{"compound": "MnFe2B4", "space_group": "Immm", "method": "PBEsol", "maximum spin polarization of the phonon-limited current over all directions [%]": 0.00, "unsigned mean current spin polarisation with phonon scattering alone [%]": 0.00, "phonon-limited resistivity along the most conductive direction at 300 K [μΩ-cm]": 61.09}